Sr₀.₃Ba₂.₇V₂O₈ (space group R-3m, rhombohedral), random solid solution by r2SCAN => mixing energy 3.1 meV atom⁻¹, alloy interaction parameter 0.147 eV per shared site, mass per unit volume 5.10 g/cc, V/V_Vegard − 1 0.1 %
ScGe₁₋ₓSiₓ (x = 0.267) (space group Cmcm, orthorhombic), random solid solution by r2SCAN => mixing energy 4.2 meV atom⁻¹, alloy interaction parameter 0.043 eV per shared site, mass per unit volume 4.67 g/cc, V/V_Vegard − 1 0.0 %
GaₓIn₁₋ₓTaO₄ (x = 0.25) (space group P2/c, monoclinic), random solid solution by r2SCAN => mixing energy 10.4 meV atom⁻¹, alloy interaction parameter 0.332 eV per shared site, mass per unit volume 8.23 g/cc, V/V_Vegard − 1 0.1 %
MoS0.5Te1.5 (space group P63/mmc), random alloy by r2SCAN+rVV10 => mixing energy 22.5 meV atom⁻¹, alloy interaction parameter 0.180 eV per shared site, mass per unit volume 6.97 g/cc, V/V_Vegard − 1 2.1 %
In0.75Sc0.25TaO4 (space group P2/c), random alloy by r2SCAN => mixing energy 2.0 meV atom⁻¹, alloy interaction parameter 0.064 eV per shared site, mass per unit volume 7.91 g/cc, V/V_Vegard − 1 0.0 %
TiₓZr₁₋ₓB₂ (x = 0.25) (space group P6/mmm, hexagonal), random solid solution by r2SCAN => mixing energy 30.6 meV atom⁻¹, alloy interaction parameter 0.490 eV per shared site, mass per unit volume 5.71 g/cc, V/V_Vegard − 1 0.6 %
W₃.₇₅V₁.₂₅Si₃ (space group I4/mcm, tetragonal), random solid solution by r2SCAN => mixing energy -33.7 meV atom⁻¹, alloy interaction parameter -0.288 eV per shared site, mass per unit volume 12.48 g/cc, V/V_Vegard − 1 0.1 %
Pt3Ge0.25Ga0.75 (space group I4/mcm), random alloy by r2SCAN => mixing energy -4.5 meV atom⁻¹, alloy interaction parameter -0.096 eV per shared site, mass per unit volume 18.1 g/cc, V/V_Vegard − 1 0.0 %
SrMoₓGe₁₋ₓO₃ (x = 0.5) (space group P4/mmm, tetragonal), random solid solution by r2SCAN+U => mixing energy -5.5 meV atom⁻¹, alloy interaction parameter -0.111 eV per shared site, net spin magnetic moment per atom 0.00 μB/atom, mass per unit volume 6.10 g/cc, V/V_Vegard − 1 0.4 %